With WC, we obtain for RhSi2 in #225 a density of states within about 0.2 eV of the Fermi energy of 0.320 states/eV per atom and a mean Fermi speed of 8.572 10⁵ m/s.
Calculations on a (11-20)-oriented CaIn2 surface in #194 (7.3 Å thin film) with r2SCAN (remark: doubtful: the cells may differ in a second way, such as a distortion that only some of them made, so their differences needn't come from the stated change) yield a density of states within about 0.2 eV of the Fermi energy of 0.476 states/eV per atom.
Calculations on Zr3AgAl3Si2 in #189 with LDA yield a density of states within about 0.2 eV of the Fermi energy of 0.681 states/eV per atom.
Calculations on titanium monosilicide in #123 (with the lattice vectors of TiAl) with HSE06 (remark: doubtful) yield a density of states within about 0.2 eV of the Fermi energy of 0.384 states/eV per atom.
With HSE06, we obtain for Ca2LaPt2PdGa3 in #38 (pressurized to 3 GPa) a density of states within about 0.2 eV of the Fermi energy of 0.464 states/eV per atom.
With PBEsol, we obtain for ScB2C2 in I4/mcm a density of states within about 0.2 eV of the Fermi energy of 0.216 states/eV per atom, a G_Hill of 104.9 GPa, an E_Hill of 266.1 GPa, an elastic stiffness c11 of 557.9 GPa, an elastic stiffness c12 of 288.4 GPa and an elastic stiffness c13 of 24.52 GPa.
Calculations on FeIr7 in Fm-3m with r2SCAN+SOC (remark: not the ground state; doubtful) yield a density of states within about 0.2 eV of the Fermi energy of 0.794 states/eV per atom.
Calculations on indium bismuthide in #129 ((100) plane strained biaxially by -3.6%, remaining dimensions unchanged) with r2SCAN (remark: doubtful) yield a density of states within about 0.2 eV of the Fermi energy of 0.213 states/eV per atom, a mean Fermi speed of 6.801 10⁵ m/s and an energy difference ΔE with respect to the unstrained lattice of 18.98 meV/atom.
With r2SCAN, we obtain for a (10-10)-oriented Y3Au2Ag3 surface in #189 (19.1 Å thin film) a density of states within about 0.2 eV of the Fermi energy of 0.647 states/eV per atom.
With EV93, we obtain for ScPd3B in #221 a density of states within about 0.2 eV of the Fermi energy of 0.753 states/eV per atom.
Calculations on HfTaSeTe3 in #6 with r2SCAN+rVV10 yield a density of states within about 0.2 eV of the Fermi energy of 0.446 states/eV per atom, a G_Hill of 23.27 GPa, an E_Hill of 56.09 GPa and a Voigt-Reuss-Hill Poisson ratio ν_VRH of 0.205.
Calculations on ScNiTiSi2 in C2/m with PBEsol yield a density of states within about 0.2 eV of the Fermi energy of 0.522 states/eV per atom.
Calculations on ZrVMoN3 in I4mm with PBEsol yield a density of states within about 0.2 eV of the Fermi energy of 0.429 states/eV per atom.
Calculations on ScHf4Ti in #38 (ε_biax = +2.4% in the (100) plane) with HSE06 yield a density of states within about 0.2 eV of the Fermi energy of 0.514 states/eV per atom, an energy difference ΔE with respect to the unstrained lattice of 16.05 meV/atom and an avg. in-plane stress (+ = tension) of 4.637 GPa.
Calculations on YPt2Al3 in #191 with HSE06 yield a density of states within about 0.2 eV of the Fermi energy of 0.372 states/eV per atom, a G_Hill of 79.87 GPa, an E_Hill of 201.2 GPa, an elastic stiffness c11 of 220.6 GPa, an elastic stiffness c12 of 79.61 GPa and an elastic stiffness c13 of 87.73 GPa.
With SG4, we obtain for CaIrGa3 in #107 (with the lattice vectors of CaIrSn3) (remark: doubtful: a control may not isolate what it is meant to, or may not be quite as described) a density of states within about 0.2 eV of the Fermi energy of 0.642 states/eV per atom.
Calculations on NaBaTi2O6 in #123 with PBEsol yield a density of states within about 0.2 eV of the Fermi energy of 0.506 states/eV per atom, a G_Hill of 99.11 GPa, an E_Hill of 248.7 GPa, an elastic stiffness c11 of 299.9 GPa, an elastic stiffness c12 of 118.2 GPa and an elastic stiffness c13 of 90.96 GPa.
Calculations on ZrTi3Si3Ge in #6 with HSEsol yield a density of states within about 0.2 eV of the Fermi energy of 0.249 states/eV per atom.
With HSE06, we obtain for Heusler Co2FeIn a density of states within about 0.2 eV of the Fermi energy of 0.475 states/eV per atom, a spin polarization near EF of -53.09 %, a G_Hill of 68.81 GPa, an E_Hill of 170.8 GPa, an elastic stiffness c11 of 170.9 GPa and an elastic stiffness c12 of 79.19 GPa.
Calculations on rock-salt VN in Fm-3m (at 8 GPa) with r2SCAN yield a density of states within about 0.2 eV of the Fermi energy of 0.780 states/eV per atom and a mean Fermi speed of 4.594 10⁵ m/s.
Calculations on a (100) slab of Y2Zn2Al (about 10 Å thick, orientation given in the ordered crystal's axes, with lanthanum in place of the outermost yttrium) with r2SCAN yield a density of states within about 0.2 eV of the Fermi energy of 0.967 states/eV per atom.
With LDA, we obtain for TaTi2SiC4 in #156 (-2.4% [0001] uniaxial strain, lateral dimensions fixed) a density of states within about 0.2 eV of the Fermi energy of 0.284 states/eV per atom, an energy difference ΔE with respect to the unstrained lattice of 6.390 meV/atom and a uniaxial tensile stress (negative in compression) of -6.996 GPa.
Calculations on Nb8Al in #69 with optB86b-vdW yield a density of states within about 0.2 eV of the Fermi energy of 1.007 states/eV per atom.
Calculations on molybdenum diarsenide in #12 (starting from the C2/m structure) with HSE06 yield a density of states within about 0.2 eV of the Fermi energy of 0.207 states/eV per atom.